DFT results

r2SCAN run on Na2S3O10 [C2] finished: E_form = -1.56 eV atom⁻¹
r2SCAN run on LiBe2AlS4 [I-4] finished: E_form = -1.30 eV atom⁻¹